When BN (Fmm2) (at 2 GPa) is calculated with HSE06@PBE, the calculated E_gap is 4.35 eV. As measured, BN (phase not stated) at ambient pressure has a band gap of 6.4 eV (300 K, indirect).

When tetragonal TiNbCN (No. 123) is calculated with DFT (PBEsol), the calculated E_gap is 0.00 eV.